Computed values

Al2In2NPAs2 [Amm2] by DFT (PBEsol) → conventional cell volume (16 atoms) 335.5 Å³
Y2Ni2S5 [R32] by r²SCAN+rVV10 → conventional cell volume (hexagonal axes, Z = 21) 4041 Å³
TaMo4N5 [Amm2] by MACE-MPA-0 (machine-learned potential) → conventional cell volume 202.8 Å³, number of formula units Z 2, volume per atom 10.14 Å³
LaFeNi8Zn4 [I4/mcm] by DFT (r2SCAN) → conventional cell volume (Z = 4) 742.6 Å³, volume per atom 13.26 Å³
RbSbS3 [P21] by r²SCAN+rVV10 → conventional cell volume (Z = 2) 293.3 Å³
AgCuAl2 [P-3m1] by PET-MAD-S 1.6 (machine-learned potential) → conventional cell volume 69.05 Å³, number of atoms in the cell 4
BaGa3Al [I4mm] by OFR2 → conventional cell volume (Z = 2) 220.6 Å³, volume per atom 22.06 Å³
KSr3UO6 [R-3c] by DFT (r2SCAN) → conventional cell volume (hexagonal axes, 66 atoms) 1096 Å³
GeSn3O8 [Immm] by DFT (PBEsol) → conventional cell volume (24 atoms) 274.8 Å³, volume per atom 11.45 Å³
HgPt3Al8 [Pm-3m] by DFT (r2SCAN) → conventional cell volume (Z = 1) 214.3 Å³, volume per atom 17.86 Å³
ScAl5N4 [P3m1] by DFT (r2SCAN) → conventional cell volume (10 atoms) 126.4 Å³, volume per atom 12.64 Å³
FeSn2(CN)6 [P-3] by r²SCAN+rVV10 → conventional cell volume (15 atoms) 229.8 Å³, volume per atom 15.32 Å³
HfSn2S5Se [Cm] by PET-MAD-S 1.6+D3(BJ) (machine-learned potential) → conventional cell volume (18 atoms) 420.3 Å³
NaBSe2 [Amm2] by MACE-MPA-0 (machine-learned potential) → conventional cell volume 203.4 Å³, number of formula units Z 2
GaTeI [Pmn21] by r²SCAN+rVV10 → conventional cell volume (Z = 2) 209.0 Å³, volume per atom 34.83 Å³
Sc2AlCrO6 [R3] by r²SCAN+U → conventional cell volume (hexagonal axes, Z = 3) 305.1 Å³